Calculated properties

| Formula | Symmetry | System | Theory | Remark | Result |
|---|---|---|---|---|---|
| MgMoO4·H2O | P-1 | Ce_Mg | r2SCAN with HSE06 band edges | further charges may be stable | zero-phonon line for electron capture in charge state +2 3.33 eV; Franck-Condon shift d_FC for capture of an electron by a center of charge +2 0.89 eV; mean energy of the phonons coupled to electron capture by a center of charge +2 85 meV; lower limit of the Huang-Rhys parameter for electron capture at q = +2 10.5; free-to-bound emission peak (radiative electron capture, initial q = +2) 2.44 eV |
| Hf3SiO8 | I-42m | F on O's site, site 8i at 0.19 0.19 0.16 | HSE06 hybrid DFT | further charges may be stable | (+1/0) defect level above the top of the valence band 5.61 eV; (+1/0) defect level below the bottom of the conduction band 0.71 eV |
| O2PtRb3 | Pnnm | - | r2SCAN+rVV10 | - | E_coh (SOC) 3.36 eV atom⁻¹ |
| AlxGa1−xSb (x = 0.9375)/InAs1−xPx (x = 0.125) heterojunction grown on InAs(110) | - | - | HSE06 with spin–orbit coupling | - | conduction band offset E_c(InAs0.875P0.125) − E_c(Al0.9375Ga0.0625Sb) -1.302 eV; valence band offset E_v(Al0.9375Ga0.0625Sb) − E_v(InAs0.875P0.125) 0.327 eV; calculated band gap of Al0.9375Ga0.0625Sb 1.345 eV; calculated band gap of InAs0.875P0.125 0.370 eV |